Crystal	Space group	observed	Functional	Result
Fe2WSi	P3m1	-	r2SCAN meta-GGA	density 10.83 g/cm³; cohesive energy 5.57 eV/atom; states at Fermi level 0.44 per eV per atom
rubidium tetraselenotungstate (Rb₂WSe₄)	C2/m	-	GGA-PBE	density 3.86 g/cm³; energy above competing phases 26 meV/atom; cohesive energy 3.74 eV/atom
β-molybdenum(III) chloride	-	MoCl3 (phase not stated): density = 3.74 g/cm³	r2SCAN+rVV10	density 3.71 g/cm³; energy above competing phases -89 meV/atom; cohesive energy 3.75 eV/atom
Ra2BeF6	Fm-3m	-	r2SCAN meta-GGA	density 7.15 g/cm³; energy above competing phases 128 meV/atom; cohesive energy 5.17 eV/atom
ThNi2Ge2	I4/mmm	-	r2SCAN+rVV10	density 9.90 g/cm³; energy above competing phases 23 meV/atom; cohesive energy 5.59 eV/atom; states at Fermi level 0.49 per eV per atom
Sc₂Ti₂B₅C	P3̄m1	-	r2SCAN meta-GGA	density 4.05 g/cm³; energy above competing phases 27 meV/atom; cohesive energy 6.53 eV/atom; states at Fermi level 0.29 per eV per atom
MoCoP	P4/nmm	-	GGA-PBEsol	density 8.62 g/cm³; states at Fermi level 0.95 per eV per atom
AgNbMoO₆	P4̄2₁m	-	BEEF-vdW	density 5.41 g/cm³
Cs₂LiGaP₂	Ibam	-	rev-vdW-DF2	density 4.16 g/cm³
silicon dioxide (SiO₂)	Immm	SiO2 (hexagonal): density = 2650 kg/m³ (298 K); SiO2 (phase not stated): cohesive energy = 1864.9 kJ/mol, or 6.4428 eV per atom (enthalpy of atomisation at 298 K)	r2SCAN meta-GGA	density 1.49 g/cm³; energy above competing phases 129 meV/atom; cohesive energy 6.34 eV/atom
SrIrPb₃	Pm3̄m	-	r2SCAN meta-GGA	density 9.65 g/cm³; cohesive energy 3.43 eV/atom; states at Fermi level 0.863 per eV per atom
Al2ReN4	Fd-3m	-	r2SCAN meta-GGA	density 7.01 g/cm³; cohesive energy 5.56 eV/atom; states at Fermi level 0.166 per eV per atom
PaZrPt₄	I4mm	-	r2SCAN meta-GGA	density 16.30 g/cm³; cohesive energy 6.95 eV/atom; states at Fermi level 0.323 per eV per atom
K₃Mo₆O₁₆	Pmma	-	r2SCAN meta-GGA	density 5.28 g/cm³; energy above competing phases 97 meV/atom; cohesive energy 5.37 eV/atom; states at Fermi level 0.18 per eV per atom
RbAlGe₂Te₆	P1	-	r2SCAN+rVV10	density 4.87 g/cm³; energy above competing phases -14 meV/atom; cohesive energy 3.19 eV/atom
Co₃Ge₇	Im3̄m	-	r2SCAN meta-GGA	density 7.90 g/cm³; energy above competing phases 102 meV/atom; cohesive energy 4.09 eV/atom; states at Fermi level 0.17 per eV per atom